Calculated properties

- rhombohedral GaInPSb (space group R3m, no. 160): PBEsol unit cell volume (hexagonal axes, 24 atoms) 647.5 Å³, volume per atom 26.98 Å³
- triclinic AlLuSeTe3Zn (space group P1, no. 1): SevenNet-l3i5 (machine-learned potential) unit cell volume 231.7 Å³, number of formula units Z 1, volume per atom 33.10 Å³